With r²SCAN with HSE06 band edges, we obtain for W incorporated on the Al sublattice in wurtzite AlN (P6₃mc, hexagonal) a zero phonon line (electron capture at charge +2) of 3.25 eV, a relaxation energy (electron capture at charge +2) of 0.77 eV, a mean phonon energy (electron capture at charge +2) of 97 meV, a lower bound on the Huang Rhys factor (electron capture at charge +2) of 8.0, a classical barrier to nonradiative capture (electron capture at charge +2) of 1.99 eV and an emission peak if radiative (electron capture at charge +2) of 2.48 eV. Calculations on Be incorporated on the Ga sublattice complexed with In incorporated on the Ga sublattice in wurtzite GaN (P6₃mc, hexagonal) with HSE06 yield a binding energy (positive if they attract) (Be_Ga(0) + In_Ga(0) → Be_Ga–In_Ga(0)) of 0.09 eV and a binding energy (positive if they attract) (Be_Ga(-1) + In_Ga(0) → Be_Ga–In_Ga(-1)) of 0.07 eV.